Simulation summary

1. InGaAsSb (R3m): DFT (PBE) cell volume V (hexagonal axes, 12 atoms) 360.8 Å³
2. ThPt3 (Pm-3m): r2SCAN meta-GGA cell volume V (4 atoms) 75.00 Å³, volume per atom 18.75 Å³
3. Na5Pb (C2/m): r2SCAN meta-GGA cell volume V (12 atoms) 377.0 Å³
4. MnFe3Si4 (R3): r2SCAN meta-GGA cell volume V (hexagonal axes, Z = 3) 266.6 Å³
5. Sc2InGa2N5 (R3m): PET-OMat-S (machine-learned potential) cell volume V (hexagonal axes) 334.0 Å³, number of formula units Z 3
6. Pt2B (Pnnm): DFT (PBEsol) cell volume V 77.22 Å³, number of atoms in the cell 6, volume per atom 12.87 Å³
7. B1 calcium sulphide: PET-OMat-S (machine-learned potential) cell volume V (Z = 4) 186.8 Å³
8. Ta5V5Si6 (Amm2): r2SCAN meta-GGA cell volume V (32 atoms) 458.2 Å³
9. CeMnCl6 (P2/c): HSE06 hybrid DFT cell volume V 444.5 Å³, number of formula units Z 2, volume per atom 27.78 Å³
10. GaInSe2 (R3m): DFT (PBEsol) cell volume V (hexagonal axes) 279.4 Å³, number of formula units Z 3, volume per atom 23.28 Å³
11. MnGa2O4 (Fd-3m): r²SCAN+U cell volume V 604.2 Å³, number of formula units Z 8
12. La2NiCu (Fm-3m): r2SCAN meta-GGA cell volume V 369.7 Å³, number of atoms in the cell 16, volume per atom 23.10 Å³